{"compound": "NbNi4P2", "space_group": "P42/mnm", "method": "r2SCAN", "bulk modulus [GPa]": 230}
{"compound": "GeOSe", "space_group": "P2_1/c", "method": "r2SCAN+rVV10", "upper limit of the phonon spectrum [cm⁻¹]": 926, "highest Γ-point LO phonon wavenumber [cm⁻¹]": 925, "average phonon frequency [cm⁻¹]": 281, "equivalent Debye temperature for the first phonon frequency moment [K]": 539, "width of the widest forbidden frequency range between phonon bands [cm⁻¹]": 248, "zero-point energy correction [meV per atom]": 52.3}
{"compound": "PtSiSn2Sr", "space_group": "I4mm", "method": "r2SCAN", "position of the reflectivity dip [nm]": 660, "reflectivity at the dip [%]": 50}
{"compound": "GaN–Al0.5Zr0.5O1.07N0.46 interface", "method": "r2SCAN with hybrid band edges", "remark": "a learned potential made the glass", "hole tunneling barrier [eV]": 0.116}
{"compound": "AsCaFZn", "space_group": "P4/nmm", "method": "r2SCAN", "electron density-of-states effective mass [m_e]": 0.38, "Nc at 300 K [cm⁻³]": 5.8e+18, "energy separation between the two lowest conduction bands [eV]": 0.35, "effective hole mass [m_e]": 0.46, "valence-band density-of-states effective mass [m_e]": 4.8, "VB effective density of states at 300 K [cm⁻³]": 2.6e+20}
{"compound": "Cu2O7Sr4", "space_group": "P2_1/c", "system": "Cl(O) center, 4e site (0.31, 0.73, 0.19)", "method": "r2SCAN with HSE06 band edges", "remark": "further charges may be stable", "0–0 transition energy for hole capture starting from charge state 0 [eV]": 1.43, "structural relaxation energy after a defect of charge 0 captures a hole [eV]": 0.31, "mean phonon energy ħω for hole capture at q = 0 [meV]": 48, "lower-bound Huang-Rhys factor for capture of a hole by the defect with charge 0": 6.6, "luminescence band maximum for radiative capture of a hole by the defect with charge 0 [eV]": 1.11}
{"compound": "CuN3", "space_group": "I41/amd", "system": "(100) surface, ending in N over CuN, from the bulk band edges", "method": "HSE06", "conduction band minimum below the vacuum level [eV]": 3.54}
{"compound": "PdSe3Te4Y8", "space_group": "R-3m", "method": "r2SCAN+rVV10", "position of the reflectivity dip [nm]": 390, "reflectivity at the dip [%]": 20}
{"compound": "(113)-oriented Be2Ga6Ir7Pt surface", "space_group": "P4mm", "method": "r2SCAN", "γ_surf [J m-2]": 1.46}
{"compound": "Cs3KNp2Te6", "space_group": "C2/m", "method": "r2SCAN+rVV10", "energy of cohesion [eV/atom]": 3.63, "ρ [g/cm3]": 5.58, "formation energy per atom including spin-orbit coupling [eV/atom]": -1.276}
{"compound": "AlCu2InSe4", "space_group": "I-4", "system": "In(Al) center, at the defect's most favorable μ limit", "method": "r2SCAN with HSE06 band edges", "E_form at the VBM (q = 0) [eV]": 0.07}
{"compound": "AuHf3Ru2", "space_group": "P4/mmm", "method": "r2SCAN", "EFG asymmetry parameter η at the Ru site": 0.00}